compound	space group	method	result
Rb3NbSe2Te2	Fmm2	HISS	cell volume V 1300 Å³; number of formula units Z 4
ZrSi (zirconium silicide)	Fm-3m	PBEsol	unit cell volume (8 atoms) 152.6 Å³
GaAlAs2	Pmn21	PET-OMat-S (machine-learned potential)	conventional cell volume 189.3 Å³; number of atoms in the cell 8; volume per atom 23.67 Å³
intermetallic Nb2AgCu3	P3m1	optB86b-vdW	conventional cell volume 90.33 Å³; number of atoms in the cell 6
CuSbSCl2	Cmc21	HSE06+D3	volume of the unit cell 418.2 Å³; number of formula units Z 4
MnGe	Pm-3m	PBEsol	unit cell volume (Z = 1) 24.24 Å³
CdTl4P4Se	R3m	PET-MAD-S 1.6 (machine-learned potential)	volume of the conventional unit cell (hexagonal axes) 837.4 Å³; number of formula units Z 3; volume per atom 27.91 Å³
K2PbZrTe4 (potassium lead zirconium telluride)	P2/m	PBEsol	unit-cell volume 273.3 Å³; number of formula units Z 1; volume per atom 34.16 Å³